Simulation summary

With DFT-r2SCAN, we obtain for Sr2PdCuP2 [P-6m2, No. 187] a shear modulus of 43.8 GPa, a Young's modulus of elasticity of 110 GPa, a negative ratio of transverse to axial strain of 0.26, a mass density of 5.26 g/cc, a bulk modulus of elasticity of 74.3 GPa and a universal anisotropy index (5G_V/G_R + K_V/K_R − 6) of 0.18. With r²SCAN+rVV10, we obtain for Na2SbAsO6 [R3] a shear modulus of 51 GPa and a Young's modulus of elasticity of 130 GPa. With r²SCAN+U, we obtain for Na3TlFe2O6 [C2/m, No. 12] a shear modulus of 61 GPa and a Young's modulus of elasticity of 155 GPa. With DFT-r2SCAN, we obtain for Cu3FeS8 [R-3] a shear modulus of 57.0 GPa, a Young's modulus of elasticity of 144 GPa, a negative ratio of transverse to axial strain of 0.26, a mass density of 4.55 g/cc, a bulk modulus of elasticity of 102 GPa and a universal anisotropy index (5G_V/G_R + K_V/K_R − 6) of 0.03. Measurements on Cu3FeS8 (fukuchilite, Pa-3) find a density of 4.86 g/cm³ (natural mineral, intergrown with pyrite and covellite).